## CrWO3 (P2_1/c, No. 14)
r2SCAN+U and HSE06 results
static dielectric constant ε_0: 14

## BiSbTe2S (R3m, No. 160)
r2SCAN and r2SCAN+rVV10 results
static dielectric constant ε_0: 85

## CdZnS2 (P3m1)
DFT (PBEsol) results
static dielectric constant ε_0: 9

## NiTaO4 (I4_1md, No. 109)
r2SCAN+U and HSE06 results
static dielectric constant ε_0: 29

## CsLi2AsBr6 (R-3, No. 148)
DFT (PBEsol) results
static dielectric constant ε_0: 10

## Ba4PdTaO8 (Cmmm, No. 65)
r2SCAN and HSE06 results
static dielectric constant ε_0: 19

## Th3P4-type Th3As4
r2SCAN and r2SCAN+rVV10 results
static dielectric constant ε_0: 33

## Cr4SiSe8 (F-43m, No. 216)
r2SCAN and PBEsol+U results
static dielectric constant ε_0: 15

## NaSr2InI2Br4 (P1), at 2 GPa
r2SCAN+D3(BJ) results
static dielectric constant ε_0: 9

## barium aluminum niobate (Fm-3m, No. 225)
DFT (PBEsol) results
static dielectric constant ε_0: 26

## Cs2KAl3F12 (R-3m, No. 166)
DFT (r2SCAN) results
static dielectric constant ε_0: 7

## Bi2Pt2O7 (Fd-3m)
DFT (r2SCAN) results
remark: has imaginary modes
static dielectric constant ε_0: 34

## Ba2NbF8 (Cm, No. 8)
r2SCAN and HSE06 results
static dielectric constant ε_0: 10

## Mg2GeSiAs4 (I-4, No. 82), with the lattice vectors of Mg2SnSiAs4
DFT (r2SCAN) results
static dielectric constant ε_0: 12

## Nd2SiO4Se (Pbcm, No. 57)
DFT (r2SCAN) results
static dielectric constant ε_0: 21

## LuAl3O6 (R3, No. 146)
r2SCAN+D3(BJ)-ATM results
static dielectric constant ε_0: 12

## La4N2Se3 (C2/m, No. 12)
r2SCAN and r2SCAN+rVV10 results
static dielectric constant ε_0: 22

## Ba4SbICl4 (Cm, No. 8), +1.5% strain applied along the [010] axis
DFT (r2SCAN) results
static dielectric constant ε_0: 9